Crystal & Symmetry & Method & Result \\
\hline
monoclinic HgZn$_2$Se$_3$ & Cc & r2SCAN & volume of the conventional unit cell (24 atoms) 594.0 Å³ \\
shandite (Ni$_3$Pb$_2$S$_2$) & - & PET-OMat-S (machine-learned potential) & unit cell volume (hexagonal axes, Z = 3) 382.4 Å³ \\
orthorhombic TmMnSi & Pnma & PBE & cell volume V 213.0 Å³; number of atoms in the cell 12 \\
CuGe2As3 & Imm2 & PET-OMat-S (machine-learned potential) & volume of the unit cell 275.2 Å³; number of formula units Z 2; volume per atom 22.93 Å³ \\